Calculated properties

Within HSE06 with spin–orbit coupling, the junction between Zn$_{0.25}$Cd$_{0.375}$Mg$_{0.375}$S and MgS, strained to GaAs (001) is found to have a band offset CBM(MgS) − CBM(Zn$_{0.25}$Cd$_{0.375}$Mg$_{0.375}$S) of 0.774 eV, a band offset VBM(Zn$_{0.25}$Cd$_{0.375}$Mg$_{0.375}$S) − VBM(MgS) of 0.660 eV, a calculated band gap E$_g$ of Zn$_{0.25}$Cd$_{0.375}$Mg$_{0.375}$S of 3.100 eV and a calculated band gap E$_g$ of MgS of 4.534 eV.